Ti3InC2 (P63/mmc), dilute-limit Mn incorporation; r2SCAN; manganese heat of solution: 0.35 eV; Mn solution enthalpy at saturation: 0.36 eV; V(cell with one Mn solute) − V(pristine cell): -2.5 Å3